r2SCAN+rVV10 predicts that trigonal F2NNb (No. 164) has a theoretical band gap Eg of 2.0 eV.

PBEsol+D3(BJ) gives tetragonal Ba5OSSb2 (No. 123) a volume per atom of 34 Å³ per atom.

PET-MAD-S 1.6 (machine-learned potential) gives hexagonal AgAsSr (No. 187) a G_Hill of 30.26 GPa, a Hill-averaged Young's modulus of 76.08 GPa, a stiffness matrix element C11 of 120.3 GPa, a stiffness matrix element C12 of 46.61 GPa, a stiffness matrix element C13 of 18.29 GPa and a stiffness matrix element C33 of 80.89 GPa.

r2SCAN+rVV10 gives a Pd3B(001)/CdP2(100) stack (remark: this method failed a lab check: work of separation) a work of separation of 1.75 J/m^2.

DFT-r2SCAN gives Bi2Ti4O11 (C2/c) an incompressibility of 125 GPa.

r2SCAN+U+rVV10 gives Co2MnO6 (Cmce) a magnetic moment of 0.3 Bohr magnetons per atom.

DFT-r2SCAN predicts that orthorhombic ordered Cd0.5Zn0.5S (No. 26) has a dominant Raman mode frequency of 295 cm⁻¹, a percentage of the total Raman spectral area in the strongest line of 28, a scattering efficiency of the most intense Raman band of 64 ×10⁻⁹ per cm per sr, a differential Raman cross section per unit volume summed over all lines of 230 ×10⁻⁹ per cm per sr and a mean ε∞ of 5.42.

r2SCAN with HSE06 band edges predicts that hydrogen at an interstitial site (H(i)) in monoclinic ordered CuAlTe0.5Se1.5 (No. 5) (in the growth that favours it most) has a defect formation energy at mid-gap of 1.64 eV.

MACE-MPA-0 (machine-learned potential) predicts that a neutral selenium vacancy (V(Se)) in monoclinic GeS3Sc6Se2 (No. 12) (36-atom cell, from the pure elements) has an E_f of 3.6 eV.

DFT-HSE06 predicts that monoclinic PuRb2Se3 (No. 12) has a theoretical band gap Eg of 1.2 eV.

r2SCAN+rVV10 gives orthorhombic BaP2SrZn (No. 36) (at 300 K) a force from third-order IFCs as % of that from second-order IFCs at classical thermal displacements of 18, a four-phonon percentage of the total scattering rate of heat-carrying phonons of 13 and a wave-like tunneling share of κL in percent of 9.

DFT-PBEsol gives rhombohedral BiF6Tl (No. 148) a volume per atom of 19 Å³ per atom.